SnGeO3 (space group R-3) | r2SCAN+rVV10 | heat capacity Cv at 50 K: 15.0 J/(mol K) | heat capacity Cv at 100 K: 37.5 J/(mol K) | heat capacity Cv at 200 K: 72.0 J/(mol K) | heat capacity Cv at 298 K: 92.5 J/(mol K) | heat capacity Cv at 600 K: 114.5 J/(mol K) | heat capacity Cv at 1000 K: 121.0 J/(mol K)
AlSiAsS (space group P3m1) | r2SCAN+rVV10 | heat capacity Cv at 50 K: 18.0 J/(mol K) | heat capacity Cv at 100 K: 41.6 J/(mol K) | heat capacity Cv at 200 K: 72.0 J/(mol K) | heat capacity Cv at 298 K: 84.8 J/(mol K) | heat capacity Cv at 600 K: 95.6 J/(mol K) | heat capacity Cv at 1000 K: 98.4 J/(mol K)
FeTiP (space group Pnma) | r²SCAN | heat capacity Cv at 50 K: 6.9 J/(mol K) | heat capacity Cv at 100 K: 28.8 J/(mol K) | heat capacity Cv at 200 K: 55.2 J/(mol K) | heat capacity Cv at 298 K: 64.8 J/(mol K) | heat capacity Cv at 600 K: 72.0 J/(mol K) | heat capacity Cv at 1000 K: 73.8 J/(mol K)
La3O3S (space group R-3) | r²SCAN | heat capacity Cv at 50 K: 34.3 J/(mol K) | heat capacity Cv at 100 K: 84.7 J/(mol K) | heat capacity Cv at 200 K: 136.5 J/(mol K) | heat capacity Cv at 298 K: 154.7 J/(mol K) | heat capacity Cv at 600 K: 169.4 J/(mol K) | heat capacity Cv at 1000 K: 172.9 J/(mol K)
paraelectric SbSI (space group Pnma) | r2SCAN+rVV10 | heat capacity Cv at 50 K: 34.8 J/(mol K) | heat capacity Cv at 100 K: 54.0 J/(mol K) | heat capacity Cv at 200 K: 67.5 J/(mol K) | heat capacity Cv at 298 K: 71.1 J/(mol K) | heat capacity Cv at 600 K: 73.8 J/(mol K) | heat capacity Cv at 1000 K: 74.4 J/(mol K); vs experiment: SbSI (phase not stated): heat capacity 81.3 J/(mol K) (300 K)
rock-salt AgCl (space group Fm-3m) | r²SCAN | heat capacity Cv at 50 K: 28.0 J/(mol K) | heat capacity Cv at 100 K: 41.2 J/(mol K) | heat capacity Cv at 200 K: 47.4 J/(mol K) | heat capacity Cv at 298 K: 48.8 J/(mol K) | heat capacity Cv at 600 K: 49.6 J/(mol K) | heat capacity Cv at 1000 K: 49.8 J/(mol K); vs experiment: heat capacity 50.8 J/(mol K) (face centered cubic)
OsSbS (space group P21/c) | r²SCAN | heat capacity Cv at 50 K: 13.5 J/(mol K) | heat capacity Cv at 100 K: 36.9 J/(mol K) | heat capacity Cv at 200 K: 59.4 J/(mol K) | heat capacity Cv at 298 K: 66.9 J/(mol K) | heat capacity Cv at 600 K: 72.6 J/(mol K) | heat capacity Cv at 1000 K: 74.1 J/(mol K)
WHfMgO6 (space group P42nm) | r²SCAN | heat capacity Cv at 50 K: 23.4 J/(mol K) | heat capacity Cv at 100 K: 63.0 J/(mol K) | heat capacity Cv at 200 K: 129.6 J/(mol K) | heat capacity Cv at 298 K: 167.4 J/(mol K) | heat capacity Cv at 600 K: 206.1 J/(mol K) | heat capacity Cv at 1000 K: 217.8 J/(mol K)
lanthanum metaborate (LaB3O6) (space group C2/c) | r²SCAN | heat capacity Cv at 50 K: 20 J/(mol K) | heat capacity Cv at 100 K: 57 J/(mol K) | heat capacity Cv at 200 K: 106 J/(mol K) | heat capacity Cv at 298 K: 142 J/(mol K) | heat capacity Cv at 600 K: 203 J/(mol K) | heat capacity Cv at 1000 K: 230 J/(mol K)
Hg2NaO2I (space group P6222) | r²SCAN | heat capacity Cv at 50 K: 63.6 J/(mol K) | heat capacity Cv at 100 K: 94.2 J/(mol K) | heat capacity Cv at 200 K: 120.6 J/(mol K) | heat capacity Cv at 298 K: 133.2 J/(mol K) | heat capacity Cv at 600 K: 144.6 J/(mol K) | heat capacity Cv at 1000 K: 147.6 J/(mol K)
Al2InAs3 (space group Cc) | r2SCAN+rVV10 | heat capacity Cv at 50 K: 38.4 J/(mol K) | heat capacity Cv at 100 K: 79.2 J/(mol K) | heat capacity Cv at 200 K: 121.2 J/(mol K) | heat capacity Cv at 298 K: 135.0 J/(mol K) | heat capacity Cv at 600 K: 145.8 J/(mol K) | heat capacity Cv at 1000 K: 148.2 J/(mol K)
Ru2TiGe (space group Fm-3m) | r²SCAN | heat capacity Cv at 50 K: 13.6 J/(mol K) | heat capacity Cv at 100 K: 50.4 J/(mol K) | heat capacity Cv at 200 K: 82.4 J/(mol K) | heat capacity Cv at 298 K: 91.2 J/(mol K) | heat capacity Cv at 600 K: 97.6 J/(mol K) | heat capacity Cv at 1000 K: 98.8 J/(mol K)
SrAg2Se2 (space group P-3m1) | r2SCAN+rVV10 | heat capacity Cv at 50 K: 66.0 J/(mol K) | heat capacity Cv at 100 K: 102.0 J/(mol K) | heat capacity Cv at 200 K: 118.0 J/(mol K) | heat capacity Cv at 298 K: 121.5 J/(mol K) | heat capacity Cv at 600 K: 124.0 J/(mol K) | heat capacity Cv at 1000 K: 124.5 J/(mol K)
skutterudite iridium triantimonide (IrSb3) | r²SCAN | heat capacity Cv at 50 K: 31.6 J/(mol K) | heat capacity Cv at 100 K: 68.8 J/(mol K) | heat capacity Cv at 200 K: 90.0 J/(mol K) | heat capacity Cv at 298 K: 95.2 J/(mol K) | heat capacity Cv at 600 K: 98.8 J/(mol K) | heat capacity Cv at 1000 K: 99.2 J/(mol K)
ordered CdTe0.5S0.5 (space group P-4m2) | r2SCAN+rVV10 | heat capacity Cv at 50 K: 22.0 J/(mol K) | heat capacity Cv at 100 K: 35.8 J/(mol K) | heat capacity Cv at 200 K: 45.2 J/(mol K) | heat capacity Cv at 298 K: 47.6 J/(mol K) | heat capacity Cv at 600 K: 49.4 J/(mol K) | heat capacity Cv at 1000 K: 49.6 J/(mol K)
CrCaSi4O10 (space group P4/ncc) | r2SCAN+U | heat capacity Cv at 50 K: 40 J/(mol K) | heat capacity Cv at 100 K: 101 J/(mol K) | heat capacity Cv at 200 K: 197 J/(mol K) | heat capacity Cv at 298 K: 258 J/(mol K) | heat capacity Cv at 600 K: 342 J/(mol K) | heat capacity Cv at 1000 K: 376 J/(mol K)
Ca2As (space group I4/mmm) | r2SCAN+rVV10 | heat capacity Cv at 50 K: 25.2 J/(mol K) | heat capacity Cv at 100 K: 52.2 J/(mol K) | heat capacity Cv at 200 K: 67.8 J/(mol K) | heat capacity Cv at 298 K: 71.4 J/(mol K) | heat capacity Cv at 600 K: 74.1 J/(mol K) | heat capacity Cv at 1000 K: 74.4 J/(mol K)
TaScNi2O6 (space group R3) | r2SCAN+U | heat capacity Cv at 50 K: 21 J/(mol K) | heat capacity Cv at 100 K: 71 J/(mol K) | heat capacity Cv at 200 K: 151 J/(mol K) | heat capacity Cv at 298 K: 192 J/(mol K) | heat capacity Cv at 600 K: 232 J/(mol K) | heat capacity Cv at 1000 K: 243 J/(mol K)
RhNa3H6 (space group Pnma) | r²SCAN | heat capacity Cv at 50 K: 34 J/(mol K) | heat capacity Cv at 100 K: 74 J/(mol K) | heat capacity Cv at 200 K: 112 J/(mol K) | heat capacity Cv at 298 K: 139 J/(mol K) | heat capacity Cv at 600 K: 190 J/(mol K) | heat capacity Cv at 1000 K: 220 J/(mol K)
rock-salt NaF (space group Fm-3m) | r²SCAN | heat capacity Cv at 50 K: 5.4 J/(mol K) | heat capacity Cv at 100 K: 22.0 J/(mol K) | heat capacity Cv at 200 K: 39.4 J/(mol K) | heat capacity Cv at 298 K: 44.6 J/(mol K) | heat capacity Cv at 600 K: 48.6 J/(mol K) | heat capacity Cv at 1000 K: 49.4 J/(mol K); vs experiment: heat capacity 11 cal/(mol K) (298 K)
GdPdP (space group P63/mmc) | r²SCAN | heat capacity Cv at 50 K: 28.5 J/(mol K) | heat capacity Cv at 100 K: 50.7 J/(mol K) | heat capacity Cv at 200 K: 65.7 J/(mol K) | heat capacity Cv at 298 K: 70.5 J/(mol K) | heat capacity Cv at 600 K: 73.8 J/(mol K) | heat capacity Cv at 1000 K: 74.4 J/(mol K)
cordylite (NaBaCe2C4O12F) | r2SCAN+U | heat capacity Cv at 50 K: 84 J/(mol K) | heat capacity Cv at 100 K: 195 J/(mol K) | heat capacity Cv at 200 K: 294 J/(mol K) | heat capacity Cv at 298 K: 346 J/(mol K) | heat capacity Cv at 600 K: 439 J/(mol K) | heat capacity Cv at 1000 K: 485 J/(mol K)
tolovkite (IrSbS) (space group P213) | r²SCAN | heat capacity Cv at 50 K: 14.4 J/(mol K) | heat capacity Cv at 100 K: 38.4 J/(mol K) | heat capacity Cv at 200 K: 60.9 J/(mol K) | heat capacity Cv at 298 K: 67.8 J/(mol K) | heat capacity Cv at 600 K: 72.9 J/(mol K) | heat capacity Cv at 1000 K: 74.1 J/(mol K)
Ni2O5S (space group C2/m) | r2SCAN+U | heat capacity Cv at 50 K: 25.6 J/(mol K) | heat capacity Cv at 100 K: 62.4 J/(mol K) | heat capacity Cv at 200 K: 107.2 J/(mol K) | heat capacity Cv at 298 K: 135.2 J/(mol K) | heat capacity Cv at 600 K: 174.4 J/(mol K) | heat capacity Cv at 1000 K: 189.6 J/(mol K)